* Pt2PdTe4 in C2/m: r²SCAN E_hull 78 meV/atom, atomisation energy per atom 3.85 eV atom⁻¹, density of states at the Fermi level 0.36 per eV per atom, band-structure Sommerfeld coefficient γ_band 5.88 mJ/(mol K²), density 9.89 g cm⁻³, heat of formation with spin-orbit effects included -0.312 eV atom⁻¹
* VGdB4 in Pbam: r²SCAN E_hull 7 meV/atom, atomisation energy per atom 6.30 eV atom⁻¹, density of states at the Fermi level 0.21 per eV per atom, band-structure Sommerfeld coefficient γ_band 2.94 mJ/(mol K²), density 6.85 g cm⁻³